DFT results

Task: estimate the r2SCAN+rVV10 result for rhombohedral MoTa2Te2S4 (R-3m).
Answer: volume of the unit cell (hexagonal axes, 54 atoms) 1148 Å³

Q: What does r2SCAN+rVV10 give for rhombohedral InAuO2 (R-3m)?
A: The cell volume V (hexagonal axes) is 175.9 Å³ and the number of atoms in the cell is 12.

Q: What does DFT (r2SCAN) give for monoclinic HfAsO4Cl (P21/m)?
A: The volume of the conventional unit cell (Z = 2) is 196.4 Å³.

Q: What does DFT (r2SCAN) give for orthorhombic Ru3CoMo4W2 (Amm2)?
A: The conventional cell volume is 297.8 Å³ and the number of atoms in the cell is 20.

Q: What does PET-OMAD-S (machine-learned potential) give for rock-salt ScAs (Fm-3m)?
A: The unit cell volume (8 atoms) is 158.5 Å³.

Task: estimate the DFT (r2SCAN) result for Ba2Au2Sn (Immm).
Answer: unit cell volume 305.2 Å³ and number of atoms in the cell 10

Task: estimate the DFT (r2SCAN) result for cubic SnAuCu2 (Fm-3m) (remark: doubtful).
Answer: unit cell volume (16 atoms) 251.7 Å³

Q: What does DFT (r2SCAN) give for Ba4Zr3TiO12 (I4mm)?
A: The unit cell volume (40 atoms) is 573.6 Å³.

Task: estimate the DFT-PBEsol result for Tl2Te3 (Cc).
Answer: conventional cell volume 667.6 Å³, number of atoms in the cell 20 and volume per atom 33.38 Å³

Q: What does GFN1-xTB (tight binding) give for W3SSe5 (Cm) (remark: doubtful: it relaxed to a cell whose proportions differ from the given one's by over 8%)?
A: The volume of the unit cell is 331.5 Å³ and the number of atoms in the cell is 18.

Task: estimate the DFT (r2SCAN) result for monoclinic CoLa2 (C2/m).
Answer: cell volume V (Z = 4) 343.1 Å³ and volume per atom 28.59 Å³

Q: What does PET-MAD-S 1.6 (machine-learned potential) give for monoclinic SnPb3Se4 (C2/m)?
A: The unit cell volume (Z = 2) is 465.4 Å³.